Simulation summary

Within DFT (r2SCAN), CuIn<sub>3</sub>La<sub>3</sub>Rh<sub>2</sub> [P-62m] is found to have an absorption cross section per unit volume of a small sphere in water from 400 to 700 nm of 16 μm²/μm³ and an absorption cross section per unit volume of a small sphere in water from 700 to 1350 nm of 5.3 μm²/μm³.
Within DFT (r2SCAN), Al<sub>3</sub>Ga<sub>2</sub>Sr<sub>2</sub> [C2/m] is found to have an absorption cross section per unit volume of a small sphere in water from 400 to 700 nm of 13 μm²/μm³ and an absorption cross section per unit volume of a small sphere in water from 700 to 1350 nm of 5.7 μm²/μm³.